Calculated properties

## Ir (001) on top of baddeleyite-type HfO$_2$ ($\bar{1}$11)
r2SCAN+rVV10 with HSE06 band edges results
Schottky barrier Φ$_n$: 2.69 eV

## WSi$_2$ (101)/Pb$_2$OClF (001), lattice match 4
r2SCAN+rVV10 with HSE06 band edges results
remark: this method failed a lab check: a barrier's change between two metals on one substrate
Schottky barrier Φ$_n$: 0.713 eV
Schottky barrier Φ$_p$: 2.62 eV

## Nb$_3$Si (100)/CaWO$_4$ (001)
r2SCAN+rVV10 with HSE06 band edges results
remark: this method failed a lab check: a barrier's change between two metals on one substrate
Schottky barrier Φ$_n$: 1.13 eV
Schottky barrier Φ$_p$: 4.45 eV

## TiN (100)/BaZrO$_3$ (100), lattice match 2
r2SCAN+rVV10 with HSE06 band edges results
remark: this method failed a lab check: a barrier's change between two metals on one substrate
Schottky barrier Φ$_n$: 0.390 eV
Schottky barrier Φ$_p$: 4.29 eV

## Ta3Sn on Si(110)
r2SCAN with HSE06 band edges results
remark: this method failed its lab check
Schottky barrier Φ$_n$: 0.36 eV
Schottky barrier Φ$_p$: 0.75 eV

## Rh (001) on top of polar orthorhombic hafnia-type ZrO$_2$ (110)
r2SCAN+rVV10 with HSE06 band edges results
Schottky barrier Φ$_n$: 2.51 eV

## K on AlP(001)
r2SCAN with HSE06 band edges results
remark: this method failed a lab check: a barrier's change between two contacts on one III–V crystal; this method failed a lab check: a barrier's change between two nitrides or other such compounds on Si or Ge
Schottky barrier Φ$_n$: 0.248 eV
Schottky barrier Φ$_p$: 2.01 eV

## GaP/a-Hf$_2$Sc$_2$O$_7$ interface
r2SCAN with hybrid band edges results
remark: a learned potential made the glass; this method failed its lab check
conduction band discontinuity (Hf$_2$Sc$_2$O$_7$ relative to GaP): 1.483 eV
valence band discontinuity (hole barrier): 2.359 eV

## YAg/Si (110)
r2SCAN with HSE06 band edges results
remark: this method failed its lab check
Schottky barrier Φ$_n$: 0.19 eV
Schottky barrier Φ$_p$: 0.93 eV

## TaTe$_4$ (100)/BaZrO$_3$ (100)
r2SCAN+rVV10 with HSE06 band edges results
remark: this method failed a lab check: a barrier's change between two metals on one substrate
Schottky barrier Φ$_n$: 3.02 eV
Schottky barrier Φ$_p$: 1.66 eV

## P-3m1 TiSe2(0001) on P63/mmc Zr2N2S(0001)
r2SCAN+rVV10 with HSE06 band edges results
remark: this method failed a lab check: a barrier's change between two metals on one substrate
Schottky barrier Φ$_n$: 1.24 eV
Schottky barrier Φ$_p$: 0.190 eV

## Fm-3m Co2MnSi(211) on P21/c La2SiO5(10-1)
r2SCAN+rVV10 with HSE06 band edges results
remark: this method failed a lab check: a barrier's change between two metals on one substrate
Schottky barrier Φ$_n$: 2.23 eV
Schottky barrier Φ$_p$: 4.01 eV

## CuAl$_2$ (211)/SrCu$_2$O$_2$ (100)
r2SCAN+rVV10 with HSE06 band edges results
remark: this method failed a lab check: a barrier's change between two metals on one substrate
Schottky barrier Φ$_n$: 1.52 eV
Schottky barrier Φ$_p$: 1.57 eV

## VN/AlGaN$_2$ (000$\bar{1}$)
r2SCAN with HSE06 band edges results
remark: this method failed its lab check
Schottky barrier Φ$_n$: 2.10 eV
Schottky barrier Φ$_p$: 2.09 eV

## Zr$_5$Ge$_3$/6H-SiC (000$\bar{1}$)
r2SCAN with HSE06 band edges results
remark: this method failed its lab check
Schottky barrier Φ$_n$: 0.93 eV
Schottky barrier Φ$_p$: 1.98 eV

## Ti/Ge (111)
r2SCAN with HSE06 band edges results
Schottky barrier Φ$_n$: 0.537 eV
Schottky barrier Φ$_p$: 0.115 eV
experiment: Ti on Ge: Schottky barrier for electrons = 0.56 eV (n-type)